Calculated properties

Calculations on VWCl6 [P-31m] with r2SCAN+U+rVV10 yield a zone-center phonon frequency shift due to spin-phonon coupling of 82 cm⁻¹ and a lowest Γ-point optical phonon frequency across both magnetic orders of 12 cm⁻¹.